Formula & Space group & Case & Theory & Remark & Result \\
\hline
V$_{3}$Si(100) on a CuAl$_{2}$(101) substrate & - & - & r2SCAN+rVV10 & - & ideal work of separation 3.85 J m⁻²; shortest interatomic distance across the interface 2.46 Å; contact potential difference (CPD) -0.87 eV \\
MgSc$_{3}$S & Pm-3m & Fe$_\text{Mg}$, 1 in every 8 substituted & BLYP & doubtful: it includes the strain energy of another functional's geometry & energy of substitution 1.0 eV \\
CaBi$_{6}$V$_{4}$O$_{20}$ & P-1 & Si$_\text{V}$, Wyckoff position 2i (0.34, 0.38, 0.25) & r2SCAN with HSE06 band edges & further charges may be stable & number of unpaired spins in charge state 0 1; number of unpaired spins in charge state -1 0.00 \\
CoSn2 & I4/mcm & - & r²SCAN & - & (s$_{11}$ + s$_{12}$) at T = 0 K 4.34 1/TPa; elastic compliance S$_{13}$ at 0 K -1.22 1/TPa; elastic compliance S$_{33}$ at 0 K 6.24 1/TPa \\
TlAcI & R-3m & - & HSE06 & - & calculated single-layer band gap 0.80 eV \\
Sr6Se5S & C2/m & holes & r2SCAN + SOC & - & maximum PF/τ at 300 K 6.5 ×10¹⁰ W/(m K² s); maximum PF/τ at 600 K 18 ×10¹⁰ W/(m K² s); maximum PF/τ at 900 K 32 ×10¹⁰ W/(m K² s) \\
La$_{2}$TiZnAs$_{2}$O$_{2}$ & P-4m2 & cell parameters taken from La$_{2}$TiZnSb$_{2}$O$_{2}$ & PBEsol+DMFT & - & highest long-lived on-site d-electron moment in the paramagnetic (PM) phase 0.679 Bohr magnetons; largest instantaneous d-shell magnetic moment 1.744 Bohr magnetons; quasi-particle mass in units of the bare band mass 1.489 \\
NaAlSi & P4/nmm & - & r2SCAN + SOC & The undoped crystal's own electrons and holes change the coefficient by 10 μV/K or more up to 10²¹ per cm³ at 300 K, up to 10²¹ at 600 K and up to 10²¹ at 900 K, and the second set's often at heavier doping and lower temperature too. Those values hang on the overlap, and on giving electrons and holes the same relaxation time. r2SCAN can close a real gap. HSE06 gives these bands no gap & intrinsic a-axis conductivity per unit relaxation time (σ$_{a}$/τ) at T = 300 K 77 ×10¹⁸ per Ω m s; intrinsic a-axis conductivity per unit relaxation time (σ$_{a}$/τ) at T = 600 K 83 ×10¹⁸ per Ω m s; intrinsic a-axis conductivity per unit relaxation time (σ$_{a}$/τ) at T = 900 K 91 ×10¹⁸ per Ω m s; σ$_{cc}$/τ at zero doping and T = 300 K 2.2 ×10¹⁸ per Ω m s; σ$_{cc}$/τ at zero doping and T = 600 K 1.7 ×10¹⁸ per Ω m s; σ$_{cc}$/τ at zero doping and T = 900 K 1.7 ×10¹⁸ per Ω m s \\